Calculated properties

- ZnAgPt2 (Pmmm): MS0 unit-cell volume (4 atoms) 59.11 Å³, volume per atom 14.78 Å³
- CuBiO2 (P6_3/mmc): PET-OMAD-S (machine-learned potential) unit-cell volume 136.0 Å³, number of formula units Z 2